DFT results

[DFT (PBEsol)] Mg₄LaIr₂ in P4₂/mnm, (100) facet, 12.6 Å thick film: vacuum work function = 3.8 eV
[DFT (r2SCAN)] anti-NiAs-type rhodium monoboride, (0001) facet, outermost layer a half layer of B, subsurface Rh: vacuum work function = 5.3 eV
[DFT (r2SCAN)] FeCu2Al7 in P4/mnc, (113) surface, no spin: vacuum work function = 4.2 eV
[hybrid DFT (HSE06)] CsCl-type thorium monoantimonide, (110) facet, 16.2 Å thick film: vacuum work function = 3.6 eV